Computed values

[r2SCAN] Ga2SnSrZn (Imm2): ħω_p = 3.94 eV, Fermi-surface rms average of vF = 8.37 ×10⁵ m/s, interconnect figure of merit ρλ = 28.6 ×10⁻¹⁶ Ω m², minimum plasma energy ħω_p = 2.39 eV, ωp,max = 4.85 eV, product of bulk resistivity and mean free path (ρ0λ) along the optimal axis = 20.0 ×10⁻¹⁶ Ω m²
[r2SCAN] Ca3Pt2 (P4/mbm), (110) surface: work function φ = 2.8 eV
[HSE06] Cu2GeHgSe2Te2 (C2), Al substitutional on Ge (AlGe): (0/-) acceptor level above the valence band = 0.06 eV, (0/-) acceptor level below the conduction band = 0.36 eV
[r2SCAN] AgGeSc (P-62m), (10-10) slab, outermost layer half a plane of Ag, subsurface AgGeSc: work function φ = 4.2 eV
[PBEsol+DMFT at 600 K with a fixed double counting] Fe3Ge2 (R-3m), double counting: fixed, bands: pbesol, kelvin: 600: DMFT magnetic-ion character of the band-edge states (lesser of the two edge values, 0 if there is no gap or a broad band defines it) = 0.00 %
[PET-MAD-S 1.6 (machine-learned potential)] AsSZr (Immm), (100) slab, 7.2 Å film: surface formation energy = 1.3 J/m^2
[r2SCAN] Sc3NiIr (Pmmn): mean atoms-in-molecules (AIM) basin volume for Sc = 12.1 Å³, mean atoms-in-molecules (AIM) basin volume for Ni = 24.2 Å³, mean atoms-in-molecules (AIM) basin volume for Ir = 31.6 Å³
[r²SCAN with spin–orbit coupling] BaBi2O5 (Cmcm) (remark: The undoped crystal's own electrons and holes change the coefficient by 10 μV/K or more up to 10²⁰ per cm³ at 300 K, up to 10²¹ at 600 K and up to 10²¹ at 900 K, and the second set's often at heavier doping and lower temperature too. Those values, of which some even have their sign reversed, hang on the overlap, and on giving electrons and holes the same relaxation time. r2SCAN can close a real gap. HSE06 gives these bands no gap): intrinsic electrical conductivity in the a direction divided by the relaxation time at 300 K = 1.6 ×10¹⁸ per Ω m s, intrinsic electrical conductivity in the a direction divided by the relaxation time at 600 K = 4.4 ×10¹⁸ per Ω m s, intrinsic electrical conductivity in the a direction divided by the relaxation time at 900 K = 9.3 ×10¹⁸ per Ω m s, undoped conductivity σ along lattice vector b divided by scattering time τ at 300 K = 3.2 ×10¹⁸ per Ω m s, undoped conductivity σ along lattice vector b divided by scattering time τ at 600 K = 5.4 ×10¹⁸ per Ω m s, undoped conductivity σ along lattice vector b divided by scattering time τ at 900 K = 7.4 ×10¹⁸ per Ω m s
[r²SCAN with HSE06 band edges] O4Se3Sr4 (Pm), Cl substitutional on O (ClO), site 1b at 0.67 0.5 0.33, in the growth that favours it most: charge-state +1 formation energy (EF at the VB maximum) = -0.14 eV, charge-state -1 formation energy (EF at the VB maximum) = 4.13 eV
[r2SCAN] BF4Rb (Cmcm): energy above hull (E_hull) = 27 meV atom⁻¹, cohesive energy (E_coh) = 4.97 eV per atom, density ρ = 2.65 g/cc
[HSE06] F4O2Zn2 (Cm): maximum magnitude of the atomic-sphere moment μ(O) = 0.56 μ_B
[HSE06] BaGa4Mg6 (P-6m2), neutral vacant Ga site (VGa) (9-fold site), 33-atom cell, from the pure elements (remark: doubtful: it includes the strain energy of another functional's geometry): ΔEf = 1.5 eV
[r2SCAN] MnAu5 (P-3m1): net magnetization = 0.0 μ_B/atom
[r2SCAN] FePtTiZn (F-43m): minimum iron–zinc bond distance d_min = 2.63 angstrom, minimum titanium–iron bond distance d_min = 2.63 angstrom
[r2SCAN] O6RuY3 (R-3), at 600 K: lattice thermal conductivity = 3.8 W m-1 K-1, isotopically pure κph = 3.8 W m-1 K-1, lattice thermal conductivity at a grain size of 100 nm = 2.9 W m-1 K-1, phonon thermal diffusivity = 1.3 mm²/s, volumetric heat capacity at constant volume = 2.99 MJ/(m³ K), heat-capacity-weighted anharmonic linewidth (% of frequency) = 3.7
[r2SCAN] BaClPSr (P3m1) (remark: doubtful: two programs disagree under PBEsol): hole effective mass (harmonic mean over directions) = 2.298 m0
[r²SCAN with spin–orbit coupling] Bi3TiNbO9 (P21): valence-band spin splitting Δv = 4 meV, spin splitting of the conduction band = 98 meV, coefficient α of the linear-in-k spin splitting in the conduction band = 0.49 eV Å
[SOGGA] ScHf2Zr3N6 (C2/m), (010) surface, 14.4 Å film (remark: doubtful: it includes the strain energy of another functional's geometry): surface formation energy = 3.2 J/m^2
[HSE06] In4MgS7 (P-3m1): computed bandgap energy = 1.7 eV
[r2SCAN] CaNi4Sc (F-43m): mean atomic volume = 14 Å^3/atom
[r²SCAN with spin–orbit coupling] Y4Te2SeS4 (C2/m): intrinsic conductivity per unit relaxation time (σ/τ) along the best-conducting principal axis at T = 900 K = 0.0021 ×10¹⁸ per Ω m s, intrinsic conductivity per relaxation time σ/τ at 900 K along the second most conductive axis = 0.00023 ×10¹⁸ per Ω m s, undoped σ/τ along the least conducting axis at 900 K = 0.00013 ×10¹⁸ per Ω m s
[r²SCAN+rVV10] Bi3Sn (Pmm2): N_5s(EF) of Sn in states/(eV·Sn atom) = 0.13, N_5p(EF) of Sn in states/(eV·Sn atom) = 0.44, N_6s(EF) of Bi in states/(eV·Bi atom) = 0.032, N_6p(EF) of Bi in states/(eV·Bi atom) = 0.32
[r²SCAN+DMFT at 600 K with a fixed double counting] Co8Fe7In (Pm-3m), double counting: fixed, bands: r2scan, kelvin: 600: DMFT magnetic-ion character of the band-edge states (lesser of the two edge values, 0 if there is no gap or a broad band defines it) = 0.00 %, mean persistent Fe moment (DMFT) = 2.45 μ_B
[r2SCAN] film of Ca on Ge(111): interfacial energy = -2.27 J/m^2